Simulation summary

According to PBEsol, layered hexagonal MgMoN2 has a lowest Γ-point phonon frequency excluding acoustic modes (imaginary reported as negative) of 121.6 cm^-1, a ⟨ε∞⟩ of 11.51 and a direction-averaged n(0) of 3.393.

According to r²SCAN, MgH4O2Br2 (space group C2/m) has a lowest Γ-point phonon frequency excluding acoustic modes (imaginary reported as negative) of 44.46 cm^-1, a ⟨ε∞⟩ of 2.520 and a direction-averaged n(0) of 1.587.

According to PBEsol, Ti5Re3 (space group P4/mmm) has a lowest Γ-point phonon frequency excluding acoustic modes (imaginary reported as negative) of 56.72 cm^-1, a phonon-induced electrical resistivity parallel to the basal plane at 300 K of 35.55 uOhm cm, a ρph(300 K) along c of 84.46 uOhm cm, an electron-phonon mass enhancement parameter λ of 0.815 and an electronic MFP λe (T = 300 K) of 2.663 nm.

According to MACE-MPA-0 (machine-learned potential), VFeF6 (space group R-3) ((0001) biaxial strain, ε = +2%) (remark: doubtful: the cell's symmetry or starting geometry may have kept it from a lower structure) has a lowest Γ-point phonon frequency excluding acoustic modes (imaginary reported as negative) of -34.44 cm^-1.

At the SevenNet-l3i5 (machine-learned potential) level, CsLiZnTe2 (space group P3m1) shows a lowest Γ-point phonon frequency excluding acoustic modes (imaginary reported as negative) of 38.91 cm^-1.

According to BEEF-vdW, KAuSe2 (space group P4/mbm) (ε_biax = -3% in the (100) plane, all other strains zero) has a lowest Γ-point phonon frequency excluding acoustic modes (imaginary reported as negative) of 24.53 cm^-1.

According to PBEsol, Fe2Ni2Ga (space group R-3m) (with the lattice vectors of Fe2Ni2Al) has a lowest Γ-point phonon frequency excluding acoustic modes (imaginary reported as negative) of 174.6 cm^-1.

At the r²SCAN level, CaCdZn2S4 (space group Amm2) (uniaxial [100] strain of -1.5%) shows a lowest Γ-point phonon frequency excluding acoustic modes (imaginary reported as negative) of 45.81 cm^-1, a ⟨ε∞⟩ of 5.025 and a direction-averaged n(0) of 2.242.

At the PET-OMAD-S (machine-learned potential) level, Mg2LuAs2 (space group P-3m1) shows a lowest Γ-point phonon frequency excluding acoustic modes (imaginary reported as negative) of 99.92 cm^-1.

At the PBEsol level, AuZn2Ga (space group R3m) shows a lowest Γ-point phonon frequency excluding acoustic modes (imaginary reported as negative) of 78.48 cm^-1.

Measurements on BeO (P63mc) find a thermal conductivity of 370 W/(m K) (bromellite, in the basal plane). According to r²SCAN, alpha-BeO has a lowest Γ-point phonon frequency excluding acoustic modes (imaginary reported as negative) of 340.1 cm^-1 and a basal-plane (⊥ c) lattice thermal conductivity at T = 300 K of 376.9 W m-1 K-1.

According to PBEsol, BeCdSn2SbAs3 (space group Cm) (ε_biax = -3.6% in the (001) plane, all other strains zero) has a lowest Γ-point phonon frequency excluding acoustic modes (imaginary reported as negative) of 39.07 cm^-1.

According to r²SCAN, FrK2TaO4 (space group I-42m) has a lowest Γ-point phonon frequency excluding acoustic modes (imaginary reported as negative) of 54.56 cm^-1.

According to r²SCAN, K2LiGaF6 (space group Fm-3m) has a lowest Γ-point phonon frequency excluding acoustic modes (imaginary reported as negative) of 103.2 cm^-1, a ⟨ε∞⟩ of 2.104, a direction-averaged n(0) of 1.450 and a signed birefringence (nε − nω) of 0.000.

At the r²SCAN level, C40 NbSi2 shows a lowest Γ-point phonon frequency excluding acoustic modes (imaginary reported as negative) of 147.0 cm^-1.

At the PBEsol level, NbNi3 (space group Pmmn) (uniaxial [010] strain of +2%) shows a lowest Γ-point phonon frequency excluding acoustic modes (imaginary reported as negative) of 145.9 cm^-1.

At the r²SCAN level, PbTi2SnO6 (space group R3m) (remark: doubtful: the cells may differ in a second way, such as a distortion that only some of them made, so their differences needn't come from the stated change) shows a lowest Γ-point phonon frequency excluding acoustic modes (imaginary reported as negative) of 68.26 cm^-1.

According to PBEsol, TaAu (space group P4/mmm) (with the lattice vectors of TaPt) has a lowest Γ-point phonon frequency excluding acoustic modes (imaginary reported as negative) of 125.2 cm^-1.

According to PET-OMAD-S (machine-learned potential), BaAg2Sn2 (space group I4/mmm) (-1.5% biaxial strain in the (100) plane) has a lowest Γ-point phonon frequency excluding acoustic modes (imaginary reported as negative) of -32.28 cm^-1.

According to PBEsol, In3AlAs2Sb2 (space group P3m1) has a lowest Γ-point phonon frequency excluding acoustic modes (imaginary reported as negative) of 25.92 cm^-1, a mean κ_lat (T = 300 K) of 6.300 W m-1 K-1, a basal-plane (⊥ c) lattice thermal conductivity at T = 300 K of 7.140 W m-1 K-1 and a directionally averaged lattice thermal conductivity at 300 K without isotope scattering of 6.313 W m-1 K-1.

According to r²SCAN, In3AsS3 (space group Cm) (+1.5% uniaxial strain along [001]) has a lowest Γ-point phonon frequency excluding acoustic modes (imaginary reported as negative) of 34.03 cm^-1.

According to r²SCAN, Li2TlPBr6 (space group R-3) has a lowest Γ-point phonon frequency excluding acoustic modes (imaginary reported as negative) of 28.28 cm^-1, a ⟨ε∞⟩ of 4.308 and a direction-averaged n(0) of 2.075.

At the PBEsol level, SrAl2S4 (space group I422) ((110) biaxial strain, ε = -1.6%) shows a lowest Γ-point phonon frequency excluding acoustic modes (imaginary reported as negative) of 60.42 cm^-1, a ⟨ε∞⟩ of 4.914 and a direction-averaged n(0) of 2.217.

At the rVV10 level, As2SnSe5 (space group P1) shows a lowest Γ-point phonon frequency excluding acoustic modes (imaginary reported as negative) of 42.61 cm^-1.

At the r²SCAN level, Sc2Pd2ZnAu (space group Amm2) shows a lowest Γ-point phonon frequency excluding acoustic modes (imaginary reported as negative) of 34.53 cm^-1.

At the r²SCAN level, YHOSe (space group P21/m) (-4.5% biaxial strain in the (001) plane) shows a lowest Γ-point phonon frequency excluding acoustic modes (imaginary reported as negative) of 92.82 cm^-1.

As measured, unstrained Bi2O3 (P21/c) has a refractive index of 2.45 (at 589 nm). According to r²SCAN, epsilon-Bi2O3 ((100) biaxial strain, ε = -1.5%) has a lowest Γ-point phonon frequency excluding acoustic modes (imaginary reported as negative) of 30.96 cm^-1, a ⟨ε∞⟩ of 5.161 and a direction-averaged n(0) of 2.272.

According to HSE06, SbGa3P4 (space group P3m1) has a lowest Γ-point phonon frequency excluding acoustic modes (imaginary reported as negative) of -29.78 cm^-1.

According to MACE-MPA-0 (machine-learned potential), ZnIn2HfO6 (space group R3) has a lowest Γ-point phonon frequency excluding acoustic modes (imaginary reported as negative) of 100.4 cm^-1.

According to r²SCAN, Ba6SSe3Te2 (space group C2/m) has a lowest Γ-point phonon frequency excluding acoustic modes (imaginary reported as negative) of 41.44 cm^-1, a mean κ_lat (T = 300 K) of 2.522 W m-1 K-1 and a directionally averaged lattice thermal conductivity at 300 K without isotope scattering of 2.540 W m-1 K-1.

At the HSE06 level, Au2InBi (space group Pmmm) shows a lowest Γ-point phonon frequency excluding acoustic modes (imaginary reported as negative) of 20.59 cm^-1.

At the HSE12 level, NiAs-type AuSn (uniaxial [0001] strain of -1%) shows a lowest Γ-point phonon frequency excluding acoustic modes (imaginary reported as negative) of 51.82 cm^-1.